| formula | symmetry | method | Rh orbital moment for magnetization along the a axis [μB] |
|---|---|---|---|
| CrPdRh2 | R-3m | r2SCAN+SOC | 0.013 |